TiOI [Pmmn] / HSE06 hybrid DFT / sizes of the largest moments within atomic spheres (Ti): 0.70 μB
AgFeCl5 [C2/c] / HSE06 hybrid DFT / sizes of the largest moments within atomic spheres (Fe): 3.90 μB / sizes of the largest moments within atomic spheres (Ag): 0.32 μB / sizes of the largest moments within atomic spheres (Cl): 0.17 μB
Fe3OF7 [Cc] / HSE06 hybrid DFT / sizes of the largest moments within atomic spheres (Fe): 4.06 μB / sizes of the largest moments within atomic spheres (F): 0.18 μB / sizes of the largest moments within atomic spheres (O): 0.12 μB
LiCo(SeO4)2 [C2/m] / HSE06 hybrid DFT / sizes of the largest moments within atomic spheres (Co): 3.12 μB / sizes of the largest moments within atomic spheres (O): 0.10 μB
Sr2MnTiO6 [Fm-3m] / HSE06 hybrid DFT / sizes of the largest moments within atomic spheres (Mn): 2.56 μB
Ba8Pd4Sc3O18 [Pm-3m] / HSE06 hybrid DFT / sizes of the largest moments within atomic spheres (Pd): 0.11 μB
NaAgF3 [P21/c] / HSE06 hybrid DFT / sizes of the largest moments within atomic spheres (Ag): 0.59 μB / sizes of the largest moments within atomic spheres (F): 0.11 μB
FrRbVSe3 [C2/m] / HSE06 hybrid DFT / sizes of the largest moments within atomic spheres (V): 0.81 μB
hexagonal K2MnF6 / HSE06 hybrid DFT / sizes of the largest moments within atomic spheres (Mn): 2.53 μB
TlRuOCl4 [C2/m] / HSE06 hybrid DFT / sizes of the largest moments within atomic spheres (Ru): 0.91 μB
Sr2UPuO6 [P21/c] / HSE06 hybrid DFT / sizes of the largest moments within atomic spheres (Pu): 4.36 μB / sizes of the largest moments within atomic spheres (U): 0.92 μB
NiPdF5 [P-1] / HSE06 hybrid DFT / sizes of the largest moments within atomic spheres (Ni): 1.74 μB / sizes of the largest moments within atomic spheres (Pd): 0.59 μB
Tl2Ni2O5 [P4/mmm] / HSE06 hybrid DFT / sizes of the largest moments within atomic spheres (Ni): 1.35 μB / sizes of the largest moments within atomic spheres (O): 0.23 μB
RbTiBr3 [P-1] / HSE06 hybrid DFT / sizes of the largest moments within atomic spheres (Ti): 1.55 μB
CuV3O8 [P-1] / HSE06 hybrid DFT / sizes of the largest moments within atomic spheres (V): 0.76 μB / sizes of the largest moments within atomic spheres (Cu): 0.74 μB
VSbO2Br [P21/m] / HSE06 hybrid DFT / sizes of the largest moments within atomic spheres (V): 2.26 μB
Ca2NiFeO6 [C2/m] / HSE06 hybrid DFT / sizes of the largest moments within atomic spheres (Fe): 3.23 μB / sizes of the largest moments within atomic spheres (Ni): 0.93 μB
LiCe2Cl6 [P21/c] / HSE06 hybrid DFT / sizes of the largest moments within atomic spheres (Ce): 1.39 μB
AgCoIrF6 [P-31c] / HSE06 hybrid DFT / sizes of the largest moments within atomic spheres (Co): 2.66 μB
Ca3Fe2W2O12 [Pm] / HSE06 hybrid DFT / sizes of the largest moments within atomic spheres (Fe): 4.05 μB / sizes of the largest moments within atomic spheres (O): 0.11 μB
Rb2TlCuF6 [Fm-3m] / HSE06 hybrid DFT / sizes of the largest moments within atomic spheres (Cu): 0.82 μB / sizes of the largest moments within atomic spheres (Tl): 0.19 μB
LiTiMoO4 [Cmcm] / HSE06 hybrid DFT / sizes of the largest moments within atomic spheres (Mo): 1.66 μB
HgMoCl6 [P-1] / HSE06 hybrid DFT / sizes of the largest moments within atomic spheres (Mo): 1.36 μB
CdMnO3 [R-3] / HSE06 hybrid DFT / sizes of the largest moments within atomic spheres (Mn): 2.69 μB